Simulation summary

crystal; symmetry; system; theory; result
tetragonal TlSe; -; -; HSE06 + spin-orbit coupling; "intrinsic σ/τ at 300 K 0.00038 ×10¹⁸ per Ω m s; intrinsic σ/τ at 600 K 0.070 ×10¹⁸ per Ω m s; intrinsic σ/τ at 900 K 0.51 ×10¹⁸ per Ω m s"
beta-Si3N4; -; Mg_{Si}-Hf_{Si} complex; PBE0; "association energy (Hf_{Si}^× + Mg_{Si}^× -> (Hf_{Si}-Mg_{Si})^×, > 0 is attractive) 0.48 eV; association energy (Hf_{Si}^× + Mg_{Si}′ -> (Hf_{Si}-Mg_{Si})′, > 0 is attractive) 0.20 eV; association energy (Hf_{Si}^× + Mg_{Si}′′ -> (Hf_{Si}-Mg_{Si})′′, > 0 is attractive) 0.05 eV"
Na2UF6; #147; -; r2SCAN+U; "Pugh's ratio B/G 1.88; longitudinal acoustic velocity 4.31 km s⁻¹; transverse acoustic velocity 2.40 km s⁻¹; average speed of sound 2.68 km s⁻¹; Debye temp. 341 K; minimum lattice contribution to the thermal conductivity 0.93 W m-1 K-1"
Pd4CuGaP; #123; -; r2SCAN; "real part of the dielectric function at 633 nm -3.5; imaginary part of the dielectric constant at a wavelength of 633 nm 20"